{"compound": "Pd6SbAs2", "space_group": "C2/m", "method": "r2SCAN", "ΔE_hull [meV/atom]": 101, "cohesive energy of the solid [eV per atom]": 3.96, "total density of states (TDOS) at E_F [per eV per atom]": 0.43, "γ_band [mJ/(mol K²)]": 9.18, "ρ [g/cc]": 10.23, "formation enthalpy with spin-orbit coupling [eV per atom]": -0.297}
{"compound": "CaMgIn5", "space_group": "P4/mmm", "method": "r2SCAN", "ΔE_hull [meV/atom]": 51, "cohesive energy of the solid [eV per atom]": 2.51, "total density of states (TDOS) at E_F [per eV per atom]": 0.37, "γ_band [mJ/(mol K²)]": 6.09, "ρ [g/cc]": 5.77}
{"compound": "ScPtAl", "space_group": "Pnma", "method": "r2SCAN, quasi-harmonic to first order, at constant pressure, with the electrons' part, if any", "r2SCAN isobaric heat capacity at 300 K [J/(mol K)]": 71.1}
{"compound": "Nb5B6", "space_group": "Cmmm", "method": "r2SCAN", "V(300 K) [Å³ per atom]": 10.90, "density at 300 K [g/cc]": 7.33, "static bulk modulus B_0 [GPa]": 278, "incompressibility at 0 K [GPa]": 272, "incompressibility at 300 K [GPa]": 270, "isobaric heat capacity at 300 K [J/(mol K)]": 199}